Li$_3$Tm$_3$ZrS$_8$ in R$\bar{3}$m, #166 by r2SCAN meta-GGA → average QTAIM atomic volume of Li 3.9 Å3, average QTAIM atomic volume of Tm 14.1 Å3, average QTAIM atomic volume of Zr 12.3 Å3, average QTAIM atomic volume of S 30.6 Å3
PrZnSbO in P4/nmm by r2SCAN meta-GGA → praseodymium phonon band centre 126 1/cm, zinc phonon band centre 120 1/cm, antimony phonon band centre 110 1/cm, oxygen phonon band centre 374 1/cm
Cs$_3$Ca$_2$HgF$_9$ in P$\bar{3}$m1, #164 by r2SCAN meta-GGA → formation enthalpy -3.23 eV/atom
Rb$_2$PtAs$_2$ in Cmcm, #63 by r2SCAN+rVV10 shifted to the HSE06 gap → real part of the refractive index for E ∥ a at 589 nm 3.48, n (E ∥ b, λ = 589 nm) 3.66, refractive index along the c axis at 589 nm 4.38
Sr$_2$PtH$_6$(110) surface in Cmce, #64, 7.7 Å thick by PET-MAD-S 1.6 (machine-learned potential) → surface energy σ 0.68 J/m^2
Y$_3$AgGa$_3$ in C2/m, #12 by r2SCAN meta-GGA → (ρλ)_max (worst transport axis) 46.7 ×10⁻¹⁶ Ω m²
N in place of Ge or Si at the interface of Si0.5Ge0.5 on Si(001), 1.69×10¹⁴ per cm² by HSE06 hybrid DFT (remark: another sort of site lies lower; the alloy is an ordered stand-in) → segregation energy relative to bulk silicon -0.15 eV, impurity segregation energy (interface minus bulk Si$_{0.5}$Ge$_{0.5}$) -0.32 eV, site energy inside Si$_{0.5}$Ge$_{0.5}$ with respect to that inside Si 0.17 eV, shift in band alignment of Si$_{0.5}$Ge$_{0.5}$ with respect to silicon 0.03 eV
HoMnTeO6 in C2/c by r2SCAN+U → Mn spin moment magnitude (with SOC, without 4f moments) 3.36 Bohr magnetons